Formula  Space group  Functional  Remark  Result
Ga$_2$SiTe  I-42d  HSE06 with spin–orbit coupling  -  undoped Seebeck coefficient (a, 900 K) -161 μV/K; undoped Seebeck coefficient (c, 900 K) 5 μV/K
YAg$_3$Te$_3$  R-3  r2SCAN with spin–orbit coupling  -  undoped Seebeck coefficient (a, 600 K) 601 μV/K; undoped Seebeck coefficient (a, 900 K) 406 μV/K; undoped Seebeck coefficient (c, 900 K) 137 μV/K
HgCdTeS  R3m  r2SCAN with spin–orbit coupling  The undoped crystal's own electrons and holes change the coefficient by 10 μV/K or more up to 10¹⁹ per cm³ at 300 K, up to 10¹⁹ at 600 K and up to 10²⁰ at 900 K, and the second set's often at heavier doping and lower temperature too. Those values, of which some even have their sign reversed, hang on the gap, and on giving electrons and holes the same relaxation time. r2SCAN can close a real gap. HSE06 gives these bands a gap of 0.04 eV  undoped Seebeck coefficient (300 K) 16 μV/K; undoped Seebeck coefficient (600 K) -5 μV/K; undoped Seebeck coefficient (900 K) -20 μV/K
rhombohedral AgBiSe$_2$  -  r2SCAN with spin–orbit coupling  The undoped crystal's own electrons and holes change the coefficient by 10 μV/K or more up to 10¹⁸ per cm³ at 300 K, up to 10¹⁹ at 600 K and up to 10²⁰ at 900 K, and the second set's often at heavier doping and lower temperature too. Those values hang on the gap, and on giving electrons and holes the same relaxation time. r2SCAN usually makes a gap too narrow. HSE06 gives these bands a gap of 0.38 eV  undoped Seebeck coefficient (a, 300 K) 26 μV/K; undoped Seebeck coefficient (a, 600 K) 52 μV/K; undoped Seebeck coefficient (a, 900 K) 73 μV/K; undoped Seebeck coefficient (c, 300 K) 457 μV/K; undoped Seebeck coefficient (c, 600 K) 383 μV/K; undoped Seebeck coefficient (c, 900 K) 293 μV/K
La$_2$ReO$_5$  I4/m  r2SCAN with spin–orbit coupling  The undoped crystal's own electrons and holes change the coefficient by 10 μV/K or more up to 10¹⁹ per cm³ at 900 K, and the second set's often at heavier doping and lower temperature too. Those values hang on the gap, and on giving electrons and holes the same relaxation time. r2SCAN usually makes a gap too narrow. HSE06 gives these bands a gap of 1.98 eV  undoped Seebeck coefficient (a, 600 K) -550 μV/K; undoped Seebeck coefficient (a, 900 K) -227 μV/K; undoped Seebeck coefficient (c, 600 K) 524 μV/K; undoped Seebeck coefficient (c, 900 K) 407 μV/K
NbP  I4$_1$md  HSE06 with spin–orbit coupling  -  undoped Seebeck coefficient (a, 300 K) -20 μV/K; undoped Seebeck coefficient (a, 600 K) -11 μV/K; undoped Seebeck coefficient (a, 900 K) -8 μV/K; undoped Seebeck coefficient (c, 300 K) -13 μV/K; undoped Seebeck coefficient (c, 600 K) -8 μV/K; undoped Seebeck coefficient (c, 900 K) -16 μV/K
HfCoP  Pnma  HSE06 with spin–orbit coupling  -  undoped Seebeck coefficient (c, 300 K) -81 μV/K; undoped Seebeck coefficient (c, 600 K) -83 μV/K; undoped Seebeck coefficient (c, 900 K) -76 μV/K
HgZnTe2  Pmn21  r2SCAN with spin–orbit coupling  The undoped crystal's own electrons and holes change the coefficient by 10 μV/K or more up to 10¹⁸ per cm³ at 600 K and up to 10¹⁹ at 900 K, and the second set's often at heavier doping and lower temperature too. Those values, of which some even have their sign reversed, hang on the gap, and on giving electrons and holes the same relaxation time. r2SCAN usually makes a gap too narrow. HSE06 gives these bands a gap of 0.72 eV  undoped Seebeck coefficient (a, 300 K) -208 μV/K; undoped Seebeck coefficient (a, 600 K) -158 μV/K; undoped Seebeck coefficient (a, 900 K) -122 μV/K; undoped Seebeck coefficient (b, 300 K) -482 μV/K; undoped Seebeck coefficient (b, 600 K) -270 μV/K; undoped Seebeck coefficient (b, 900 K) -199 μV/K
Cu3AuS2  P1  r2SCAN with spin–orbit coupling  The undoped crystal's own electrons and holes change the coefficient by 10 μV/K or more up to 10¹⁸ per cm³ at 600 K and up to 10¹⁹ at 900 K, and the second set's often at heavier doping and lower temperature too. Those values, of which some even have their sign reversed, hang on the gap, and on giving electrons and holes the same relaxation time. r2SCAN usually makes a gap too narrow. HSE06 gives these bands a gap of 1.12 eV  undoped Seebeck coefficient (third, 300 K) 272 μV/K; undoped Seebeck coefficient (third, 600 K) 23 μV/K; undoped Seebeck coefficient (third, 900 K) -43 μV/K
BaAgAuSe$_2$  Cmme  r2SCAN with spin–orbit coupling  The undoped crystal's own electrons and holes change the coefficient by 10 μV/K or more up to 10¹⁸ per cm³ at 900 K, and the second set's often at heavier doping and lower temperature too. Those values hang on the gap, and on giving electrons and holes the same relaxation time. r2SCAN usually makes a gap too narrow. HSE06 gives these bands a gap of 1.26 eV  undoped Seebeck coefficient (600 K) -58 μV/K; undoped Seebeck coefficient (900 K) -65 μV/K
BaPtF  R-3m  r2SCAN with spin–orbit coupling  The undoped crystal's own electrons and holes change the coefficient by 10 μV/K or more up to 10¹⁹ per cm³ at 600 K and up to 10²⁰ at 900 K, and the second set's often at heavier doping and lower temperature too. Those values, of which some even have their sign reversed, hang on the gap, and on giving electrons and holes the same relaxation time. r2SCAN usually makes a gap too narrow. HSE06 gives these bands a gap of 0.75 eV  undoped Seebeck coefficient (300 K) -601 μV/K; undoped Seebeck coefficient (600 K) -292 μV/K; undoped Seebeck coefficient (900 K) -206 μV/K
Ag2SnTeSe2  Cmc21  r2SCAN with spin–orbit coupling  The undoped crystal's own electrons and holes change the coefficient by 10 μV/K or more up to 10¹⁸ per cm³ at 300 K, up to 10¹⁹ at 600 K and up to 10²⁰ at 900 K, and the second set's often at heavier doping and lower temperature too. Those values, of which some even have their sign reversed, hang on the gap, and on giving electrons and holes the same relaxation time. r2SCAN usually makes a gap too narrow. HSE06 gives these bands a gap of 0.63 eV  undoped Seebeck coefficient (a, 300 K) -301 μV/K; undoped Seebeck coefficient (a, 600 K) -179 μV/K; undoped Seebeck coefficient (a, 900 K) -151 μV/K; undoped Seebeck coefficient (b, 300 K) -244 μV/K; undoped Seebeck coefficient (b, 600 K) -129 μV/K; undoped Seebeck coefficient (b, 900 K) -94 μV/K
SrZnBi2  I4/mmm  HSE06 with spin–orbit coupling  -  undoped Seebeck coefficient (a, 300 K) -6 μV/K; undoped Seebeck coefficient (a, 600 K) -33 μV/K; undoped Seebeck coefficient (a, 900 K) -45 μV/K; undoped Seebeck coefficient (c, 300 K) -13 μV/K; undoped Seebeck coefficient (c, 600 K) -8 μV/K; undoped Seebeck coefficient (c, 900 K) 4 μV/K
HT-TiPtGe  -  r2SCAN with spin–orbit coupling  The undoped crystal's own electrons and holes change the coefficient by 10 μV/K or more up to 10²⁰ per cm³ at 300 K, up to 10²¹ at 600 K and up to 10²¹ at 900 K, and the second set's often at heavier doping and lower temperature too. Those values hang on the overlap, and on giving electrons and holes the same relaxation time. HSE06 gives these bands no gap  undoped Seebeck coefficient (300 K) 25 μV/K; undoped Seebeck coefficient (600 K) 13 μV/K; undoped Seebeck coefficient (900 K) 12 μV/K
TiP-type HfP  -  r2SCAN with spin–orbit coupling  The undoped crystal's own electrons and holes change the coefficient by 10 μV/K or more up to 10²¹ per cm³ at 300 K, up to 10²¹ at 600 K and up to 10²¹ at 900 K, and the second set's often at heavier doping and lower temperature too. Those values, of which some even have their sign reversed, hang on the overlap, and on giving electrons and holes the same relaxation time. r2SCAN can close a real gap  undoped Seebeck coefficient (a, 300 K) -13 μV/K; undoped Seebeck coefficient (a, 600 K) -20 μV/K; undoped Seebeck coefficient (a, 900 K) -20 μV/K; undoped Seebeck coefficient (c, 300 K) -32 μV/K; undoped Seebeck coefficient (c, 600 K) -52 μV/K; undoped Seebeck coefficient (c, 900 K) -59 μV/K
Ti$_2$NiRuSb$_2$  I-42d  r2SCAN with spin–orbit coupling  The undoped crystal's own electrons and holes change the coefficient by 10 μV/K or more up to 10¹⁹ per cm³ at 600 K and up to 10²⁰ at 900 K, and the second set's often at heavier doping and lower temperature too. Those values, of which some even have their sign reversed, hang on the gap, and on giving electrons and holes the same relaxation time. HSE06 gives these bands a gap of 0.75 eV  undoped Seebeck coefficient (a, 300 K) -81 μV/K; undoped Seebeck coefficient (a, 600 K) -68 μV/K; undoped Seebeck coefficient (a, 900 K) -64 μV/K; undoped Seebeck coefficient (c, 300 K) 269 μV/K; undoped Seebeck coefficient (c, 600 K) 162 μV/K; undoped Seebeck coefficient (c, 900 K) 126 μV/K
Ag$_2$CdSiTe$_3$S  Cm  r2SCAN with spin–orbit coupling  The undoped crystal's own electrons and holes change the coefficient by 10 μV/K or more up to 10¹⁹ per cm³ at 900 K, and the second set's often at heavier doping and lower temperature too. Those values hang on the gap, and on giving electrons and holes the same relaxation time. r2SCAN usually makes a gap too narrow. HSE06 gives these bands a gap of 1.13 eV  undoped Seebeck coefficient (best conducting, 600 K) -130 μV/K; undoped Seebeck coefficient (best conducting, 900 K) -80 μV/K; undoped Seebeck coefficient (second, 600 K) -486 μV/K; undoped Seebeck coefficient (second, 900 K) -357 μV/K; undoped Seebeck coefficient (third, 600 K) -498 μV/K; undoped Seebeck coefficient (third, 900 K) -360 μV/K
Zr$_2$Ni$_2$GaSb  I-42d  r2SCAN with spin–orbit coupling  The undoped crystal's own electrons and holes change the coefficient by 10 μV/K or more up to 10¹⁸ per cm³ at 600 K and up to 10²⁰ at 900 K, and the second set's often at heavier doping and lower temperature too. Those values, of which some even have their sign reversed, hang on the gap, and on giving electrons and holes the same relaxation time. HSE06 gives these bands a gap of 0.71 eV  undoped Seebeck coefficient (a, 600 K) -253 μV/K; undoped Seebeck coefficient (a, 900 K) -232 μV/K; undoped Seebeck coefficient (c, 600 K) -422 μV/K; undoped Seebeck coefficient (c, 900 K) -343 μV/K
Sr$_3$In$_4$Pb  Cmcm  r2SCAN with spin–orbit coupling  The undoped crystal's own electrons and holes change the coefficient by 10 μV/K or more up to 10²⁰ per cm³ at 300 K, up to 10²¹ at 600 K and up to 10²¹ at 900 K, and the second set's often at heavier doping and lower temperature too. Those values hang on the overlap, and on giving electrons and holes the same relaxation time. r2SCAN can close a real gap. HSE06 gives these bands no gap  undoped Seebeck coefficient (c, 300 K) -24 μV/K; undoped Seebeck coefficient (c, 600 K) -27 μV/K; undoped Seebeck coefficient (c, 900 K) -14 μV/K
NdPdAs  P6$_3$/mmc  r2SCAN with spin–orbit coupling  The undoped crystal's own electrons and holes change the coefficient by 10 μV/K or more up to 10²⁰ per cm³ at 300 K, up to 10²¹ at 600 K and up to 10²¹ at 900 K, and the second set's often at heavier doping and lower temperature too. Those values, of which some even have their sign reversed, hang on the overlap, and on giving electrons and holes the same relaxation time. r2SCAN can close a real gap. In the DFT code and without spin-orbit coupling, HSE06 gives these bands no gap  undoped Seebeck coefficient (300 K) -7 μV/K; undoped Seebeck coefficient (600 K) -13 μV/K; undoped Seebeck coefficient (900 K) -15 μV/K
beta-SnSe  Cmcm  HSE06 with spin–orbit coupling  -  undoped Seebeck coefficient (a, 300 K) 775 μV/K; undoped Seebeck coefficient (a, 600 K) 471 μV/K; undoped Seebeck coefficient (a, 900 K) 341 μV/K; undoped Seebeck coefficient (b, 300 K) -714 μV/K; undoped Seebeck coefficient (b, 600 K) -471 μV/K; undoped Seebeck coefficient (b, 900 K) -388 μV/K
BaCuScTeSe$_2$  Cmcm  HSE06 with spin–orbit coupling  -  undoped Seebeck coefficient (600 K) 175 μV/K; undoped Seebeck coefficient (900 K) 98 μV/K
orthorhombic TiNiSi  Pnma  HSE06 with spin–orbit coupling  -  undoped Seebeck coefficient (c, 300 K) -53 μV/K; undoped Seebeck coefficient (c, 600 K) -41 μV/K; undoped Seebeck coefficient (c, 900 K) -38 μV/K
alpha-Na2S2  P-62m  HSE06 with spin–orbit coupling  -  undoped Seebeck coefficient (a, 900 K) 463 μV/K; undoped Seebeck coefficient (c, 900 K) -846 μV/K